First-principles data

We ran HSEsol on the (101) surface of Ba2Sr4Bi3O2 (I4/mmm) (9.9 Å film) and found that its workfunction is 3.0 eV.
When Y2Mo3O12 (Pba2) is calculated with r2SCAN meta-GGA, the rms vibrational amplitude of yttrium along a single axis at T = 0 K is 0.037 angstrom, the rms vibrational amplitude of molybdenum along a single axis at T = 0 K is 0.036 angstrom and the rms vibrational amplitude of oxygen along a single axis at T = 0 K is 0.067 angstrom.
We ran r2SCAN meta-GGA on BaCu(CO3)F2 (P63/m, No. 176) (for T = 300 K) and found that its lattice thermal conductivity is 2.0 W m⁻¹ K⁻¹, its κ_lat without phonon-isotope scattering is 2.0 W m⁻¹ K⁻¹, its lattice thermal conductivity of a polycrystal with 100 nm grains is 1.6 W m⁻¹ K⁻¹, its phononic thermal diffusivity is 0.81 mm²/s, its CV is 2.46 MJ/(m³ K) and its heat-capacity-weighted anharmonic phonon linewidth as a percentage of frequency is 4.2.
We ran r2SCAN meta-GGA on Sc2GaF9 (P-3m1, No. 164) and found that its B/G is 2.21, its longitudinal elastic wave velocity (vl) is 7.57 km s⁻¹, its vt is 4.02 km s⁻¹, its average sound velocity is 4.49 km s⁻¹, its characteristic Debye temperature Θ is 539 K and its κ_min is 1.4 W m⁻¹ K⁻¹.
When Hg3ZrSe2F6 (P-3m1, No. 164) is calculated with r2SCAN meta-GGA, the F 2p PDOS per atom integrated over occupied states is 5.6 and the band center ε_2p − E_VBM of occupied F states is -2.39 eV.
When Sr3HgHf2Zr2O12 (P1, No. 1) is calculated with r2SCAN meta-GGA, the net magnetic moment μ is 0.0 μ_B/atom.
When Li4CaSb2 (R-3m, No. 166) is calculated with DFT (PBEsol), the lowest zone-centre optic mode frequency (negative when imaginary) is 68.43 cm-1.
We ran r2SCAN meta-GGA on Co4Ni3Cu (P2/m, No. 10) and found that its net magnetic moment μ is 1.2 μ_B/atom.
When Y3N2S (P-3m1) is calculated with r2SCAN meta-GGA, the ε2^inter(3 eV) is 0.63 and the ε2^inter(5 eV) is 5.2.
We ran r2SCAN+rVV10 on Rb6Cl5F (C2/m, No. 12) and found that its electron effective mass m* is 0.44 m_0.
We ran r2SCAN meta-GGA on CaSeO3 (Pnma, No. 62) and found that its Ca-projected mean phonon frequency is 209 cm-1, its Se-projected mean phonon frequency is 255 cm-1 and its O-projected mean phonon frequency is 412 cm-1.
We ran r2SCAN meta-GGA on LaMn2GeSi (I4mm, No. 107) (remark: metallic, and in good metals electrons carry most of the heat) and found that its B/G is 1.32, its longitudinal elastic wave velocity (vl) is 5.23 km s⁻¹, its vt is 3.21 km s⁻¹, its average sound velocity is 3.54 km s⁻¹, its characteristic Debye temperature Θ is 394 K and its κ_min is 0.91 W m⁻¹ K⁻¹.
We ran r2SCAN meta-GGA on Ga3NPSb (P3m1, No. 156) (shear strain of +2.25% between the [0001] and [11-20] directions) and found that its lowest zone-centre optic mode frequency (negative when imaginary) is 49.25 cm-1.
When Tc9Ni (P21/m, No. 11) is calculated with PBEsol with the coupling to phonons, the Sommerfeld coefficient is 31.07 mJ/(mol K²).
When Zr3Ge (P42/n, No. 86) (for T = 600 K) is calculated with r2SCAN meta-GGA, the wavenumber below which modes carry 50% of the heat in a polycrystal with 100 nm grains is 62 cm-1 and the wavenumber below which modes carry 90% of the heat in a polycrystal with 100 nm grains is 147 cm-1.
We ran r2SCAN meta-GGA on Mg2Ir2Ga (P4/mbm, No. 127) and found that its Drude plasma frequency is 4.13 eV, its rms Fermi velocity ⟨v_F²⟩^(1/2) is 8.27 ×10⁵ m/s, its electrical resistivity times electron MFP is 26.0 ×10⁻¹⁶ Ω m², its ωp,min is 2.73 eV, its plasma frequency along the direction where it is highest is 6.02 eV and its ρ0λ along the best axis is 12.8 ×10⁻¹⁶ Ω m².
We ran r2SCAN+rVV10 on Tl2PbZrTe4 (C2/c, No. 15) and found that its calculated lowest direct bandgap is 0.69 eV and its calculated energy gap including spin-orbit interaction is 0.28 eV.
We ran HSE06 hybrid DFT on Sc2Rh3In2 (R-3m, No. 166) and found that its E_f is -1.0 eV per atom.
We ran r2SCAN with HSE06 band edges on interstitial H (H_i) in ScIn(BO3)2 (R-3, No. 148) and found that its transition level (+/-) above Ev is 4.06 eV and its transition level (+/-) below Ec is 1.91 eV.
We ran r2SCAN shifted to the HSE06 gap on CaRuF6 (P312, No. 149) and found that its static refractive index n(0) is 1.58, its high-frequency dielectric constant is 2.49, its refractive index at a wavelength of 589 nm is 1.60, its Δn (long-wavelength limit) is 0.031, its birefringence at 589 nm is 0.035 and its energy at which direct absorption first reaches 1 per micrometre is 2.59 eV.
When MnCoRhSi (F-43m, No. 216) is calculated with r2SCAN meta-GGA, the net magnetic moment μ is 1.2 μ_B/atom.
When VMn2Ga (I4/mmm) is calculated with PBEsol+DMFT, the largest paramagnetic-state d-shell local moment at long times is 1.691 μ_B, the largest instantaneous d-shell magnetic moment is 2.612 μ_B and the effective mass enhancement is 3.289.
We ran r2SCAN meta-GGA on Ca2PtZn3 (P63/mmc) and found that its K0 is 73 GPa.
We ran r2SCAN meta-GGA on Ca2MnGaS5 (Cmc21, No. 36) and found that its asymptotic Curie temperature is -77 K.
We ran r2SCAN meta-GGA on ZrTi3Sb2As2 (P3m1) and found that its Re(ε) at 633 nm is 4.6 and its optical dielectric constant (imaginary part, 633 nm) is 19.
When MoSi3C4 (Fmm2, No. 42) (Aem2 atomic arrangement) is calculated with DFT (PBEsol), the net magnetic moment μ is 0.2 μ_B/atom.
We ran r2SCAN meta-GGA on WCoIr2 (Amm2, No. 38) and found that its tungsten 5d density of states at the Fermi energy per eV per tungsten atom is 0.36, its cobalt 3d density of states at the Fermi energy per eV per cobalt atom is 0.52 and its iridium 5d density of states at the Fermi energy per eV per iridium atom is 0.44.
When SrZn5 (P6/mmm) is calculated with r2SCAN meta-GGA, the ε2^inter(3 eV) is 12 and the ε2^inter(5 eV) is 4.7.
When Hf5Cd (P4/mmm, No. 123) is calculated with AM05, the mean atomic volume is 21 Å^3/atom.
When Mn at the Sn position (MnSn) in TiSn7O16 (Immm, No. 71) (growth environment most conducive to this defect, lattice site 2c (0.5, 0.5, 0)) is calculated with r2SCAN with HSE06 band edges, the formation energy at the VBM for charge state 0 is 0.39 eV and the formation energy at the VBM for charge state -1 is 3.43 eV.
When LaMg(111) grown on Ni3Si(111) is calculated with r2SCAN+rVV10, the interface separation energy is 2.77 J/m², the minimum atom–atom distance between film and substrate is 2.42 angstrom and the work function of LaMg minus that of Ni3Si is -2.66 eV.
We ran r2SCAN with HSE06 band edges on a Si-on-Be antisite (SiBe) in Cu2BeSiS4 (I-42m, No. 121) (at the allowed chemical potentials that minimize its formation energy) (remark: further charges may be stable) and found that its formation energy at the VBM for charge state +2 is 0.26 eV, its formation energy at the VBM for charge state +1 is 1.22 eV, its formation energy at the VBM for charge state 0 is 2.52 eV, its formation energy at the VBM for charge state -1 is 4.54 eV, its formation energy at the VBM for charge state -2 is 6.54 eV and its formation energy at the VBM for charge state -3 is 9.44 eV.